Computed values

Pt3Ag5 (R-3m) by PET-OMAD-S (machine-learned potential) → volume of the unit cell (hexagonal axes) 379.6 Å³, number of atoms in the cell 24
Tl2O(O2) (C2/m) by r2SCAN meta-GGA → unit cell volume 446.2 Å³, number of formula units Z 4
TiMoTe4 (Pm) by r2SCAN+D4 → unit-cell volume (6 atoms) 160.6 Å³, volume per atom 26.76 Å³
MnVF6 (R-3) by r2SCANh → unit-cell volume (hexagonal axes) 316.8 Å³, number of atoms in the cell 24
TaRe2C2 (P63/mmc) by r2SCAN meta-GGA → conventional cell volume 114.8 Å³, number of atoms in the cell 10
anatase TiO2 (I41/amd) by DFT (PBEsol) → unit cell volume (12 atoms) 136.2 Å³
Al3NiRu (P3m1) by r2SCAN meta-GGA → volume of the unit cell (5 atoms) 72.72 Å³
CdHg3S2Te2 (R3m) by PET-MAD-S 1.6 (machine-learned potential) → unit cell volume (hexagonal axes) 733.8 Å³, number of atoms in the cell 24, volume per atom 30.57 Å³
Pt3Ag (P4/mmm) by r2SCAN meta-GGA → unit cell volume 62.93 Å³, number of formula units Z 1, volume per atom 15.73 Å³
Sr2Mg4Sn3Ge (P-4m2) by r2SCAN meta-GGA → cell volume V 269.3 Å³, number of formula units Z 1, volume per atom 26.93 Å³
Co3Si (I4/mmm) by DFT (PBEsol) → volume of the conventional unit cell 83.54 Å³, number of atoms in the cell 8
MoSiC2 (P3m1) by DFT (PBEsol) → cell volume V (4 atoms) 45.99 Å³, volume per atom 11.50 Å³